Compound & Space group & Case & Theory & Remark & Result \\
\hline
Ca$_{2}$ZnSb & Amm2 & - & r²SCAN+rVV10 & - & optical dielectric constant (real part, 633 nm) 14; Im(ε) at 633 nm 18 \\
MgInSnPb & P4mm & - & PBEsol & - & theoretical band gap E$_{g}$ 0.00 eV \\
HfZr$_{2}$Ni & P4/mmm & - & HSE06 & - & D(E) averaged from about 0.2 eV below to about 0.2 eV above E$_{F}$ 0.772 states/eV per atom; average Fermi velocity 3.467 10⁵ m/s \\
SiTeS glass (atomic ratio Si:Te:S = 30:50:20) & - & - & r²SCAN+rVV10 & a learned potential made the glass & average BEC of S -1.59 e; average BEC of Si 2.07 e; average BEC of Te -0.61 e \\
Hf$_{2}$Pt$_{9}$In & P4/mmm & - & PBEsol & - & volume per atom 15.8 Å³ per atom \\
CaMg2Sb2 & P-3m1 & electrons & r²SCAN + spin-orbit coupling & The undoped crystal's own electrons and holes change the coefficient by 10 μV/K or more up to 10¹⁸ per cm³ at 900 K, and the second set's often at heavier doping and lower temperature too. Those values hang on the gap, and on giving electrons and holes the same relaxation time. r2SCAN usually makes a gap too narrow. HSE06 gives these bands a gap of 1.14 eV & 900 K Seebeck coefficient when doped to 1e+18 carriers per cubic centimeter -635 μV K⁻¹; 900 K Seebeck coefficient when doped to 1e+19 carriers per cubic centimeter -459 μV K⁻¹; 900 K Seebeck coefficient when doped to 1e+20 carriers per cubic centimeter -265 μV K⁻¹; 900 K Seebeck coefficient when doped to 1e+21 carriers per cubic centimeter -96 μV K⁻¹ \\
SnSi$_{2}$ & P3m1 & +3.6% biaxial strain in the (0001) plane & PBEsol & - & volume per atom 25.8 Å³ per atom \\
Cu$_{2}$AgAu$_{9}$ & P4/mmm & - & r²SCAN & - & Cu-site V$_{zz}$ -0.02 ×10²¹ V/m²; Ag-site V$_{zz}$ 0.40 ×10²¹ V/m²; Ag quadrupolar asymmetry parameter η$_{Q}$ 0.00 \\
Rb$_{2}$Tl$_{2}$HgMn$_{5}$Te$_{8}$ & P2$_{1}$2$_{1}$2 & - & HSE06 & - & theoretical band gap E$_{g}$ 1.84 eV \\
I-42m Cu2ZnGeSe4(101) on F-43m CdSe(110) & - & - & r²SCAN+rVV10 with HSE06 band edges & - & VBO (Cu$_{2}$ZnGeSe$_{4}$ relative to CdSe) 0.71 eV; CBO (Cu$_{2}$ZnGeSe$_{4}$ relative to CdSe) 0.12 eV \\
SrCu$_{2}$(BO$_{3}$)$_{2}$ (SCBO) & I$\bar{4}$2m & - & GW (G0W0@r²SCAN) & - & VBM quasiparticle weight Z 0.73; spectral weight of the quasiparticle peak at the CBM 0.69 \\
RbCd$_{2}$F$_{6}$ & P$\bar{3}$1m & - & r²SCAN & - & average Bader volume of Rb 28.1 Å3; average Bader volume of Cd 13.9 Å3; average Bader volume of F 17.6 Å3 \\